First-principles data

MnAsSe (space group P2₁/c, monoclinic) / PET-OMat-S (machine-learned potential) / conventional cell volume 201.1 Å³ / number of atoms in the cell 12
OsGeP₄ (space group C2/c, monoclinic) / DFT (r2SCAN) / unit cell volume 391.7 Å³ / number of atoms in the cell 24 / volume per atom 16.32 Å³
cesium thallium selenide (Cs₃TlSe₃) (space group C2/m, monoclinic) / r2SCAN+rVV10 / volume of the unit cell (Z = 4) 1160 Å³ / volume per atom 41.44 Å³
cesium copper titanium selenide (CsCu₃TiSe₄) (space group P2₁/m, monoclinic) / r2SCAN+rVV10 / unit cell volume (18 atoms) 431.8 Å³
NaScS2 (space group R-3m) / PET-OMAD-S (machine-learned potential) / unit cell volume (hexagonal axes, 12 atoms) 235.9 Å³ / volume per atom 19.66 Å³
KScSTe (space group R3m) / DFT-LDA / cell volume V (hexagonal axes, 12 atoms) 303.0 Å³
ordered SnS₀.₂Se₀.₄Te₀.₄ (space group R3m, rhombohedral) / DFT (r2SCAN) / cell volume V (hexagonal axes) 874.3 Å³ / number of atoms in the cell 30
ordered GeAs₀.₅P₀.₅ (space group Cm, monoclinic) / PBE+D3(BJ) / volume of the unit cell (24 atoms) 511.7 Å³